RbNa2Tl3I6 [C2/m] by r2SCAN+rVV10 => enthalpy of formation -1.11 eV/atom
Ga4SiGe3O14 [R-3m] by DFT (LDA) (remark: doubtful: it includes the strain energy of another functional's geometry) => enthalpy of formation -2.07 eV/atom
Ba2CaAs2 [P21/c] by r2SCAN+rVV10 => average QTAIM charge of Ba 1.30 e, average QTAIM charge of Ca 1.35 e, average QTAIM charge of As -1.98 e
ZnHfF6 [Fm-3m] by DFT-HSE06 => ε_∞ 2.00, index of refraction (n) 1.41, double refraction 0.000, optical reflectivity at photon energies below E_g 0.029, α_e 7.70 Å³ per formula unit